Simulation summary

[PBE+D3(BJ)] LaSbN₂I₂ [Pmm2]: unit cell volume = 159.8 Å³, number of formula units Z = 1
[r²SCAN] ZrNb₂O₅ [R3̄]: unit cell volume (hexagonal axes, 240 atoms) = 3269 Å³
[GGA-PBEsol] MgBeSnPbP₄ [Aem2]: unit cell volume (32 atoms) = 723.3 Å³, volume per atom = 22.60 Å³
[GGA-PBEsol] Heusler MnCo₂Ge: unit cell volume (Z = 4) = 180.6 Å³, volume per atom = 11.29 Å³
[r²SCAN+rVV10] LaPS₄ [I4₁/acd]: unit cell volume (Z = 16) = 2363 Å³
[HSE] CuZnGeO4 [P4122]: unit cell volume (28 atoms) = 290.4 Å³
[GGA-PBEsol] SrCaHf₂O₆ [Fm3̄m]: unit cell volume = 543.1 Å³, number of atoms in the cell = 40
[r²SCAN] Sr₂AlS₃ [Cm]: unit cell volume = 3248 Å³, number of atoms in the cell = 120, volume per atom = 27.07 Å³